Computed values

With HSE06+D3, we obtain for BBr3FrH [Pnma] a unit cell volume of 684.5 Å³, a number of formula units Z of 4 and a volume per atom of 28.52 Å³. With r2SCAN, we obtain for CsBrCl4 [C2/m] a unit cell volume of 403.8 Å³, a number of atoms in the cell of 12 and a volume per atom of 33.65 Å³. With PBEsol, we obtain for AgCdCuS2Se2Sn [P1] a unit cell volume (8 atoms) of 190.1 Å³. Calculations on Bi4NaRe16Ta14Ti4 [P4/mmm] with r2SCAN yield a unit cell volume (Z = 1) of 705.9 Å³ and a volume per atom of 18.10 Å³. Calculations on Hf2In3Os [P63/mmc] with PBEsol yield a unit cell volume (Z = 2) of 233.8 Å³ and a volume per atom of 19.49 Å³. Calculations on InNi2Sn [P4/mmm] with r2SCAN yield a unit cell volume (4 atoms) of 61.20 Å³ and a volume per atom of 15.30 Å³. With PBE, we obtain for Ba2SnTiO6 [P4/mmm] a unit cell volume (Z = 1) of 138.2 Å³ and a volume per atom of 13.82 Å³. With r2SCAN, we obtain for O6Si2Ti [C222] a unit cell volume of 281.0 Å³ and a number of atoms in the cell of 18. With r2SCAN, we obtain for Ag2Ca2O5Si [P-1] a unit cell volume (20 atoms) of 343.8 Å³. With r2SCAN, we obtain for LaNNi2P [Cmcm] a unit cell volume (Z = 4) of 274.3 Å³. Calculations on CdH4Pb [P4/mmm] with PBE yield a unit cell volume (6 atoms) of 76.54 Å³. With r2SCAN+U, we obtain for AlO5RuV [P4/nmm] a unit cell volume (Z = 2) of 195.8 Å³.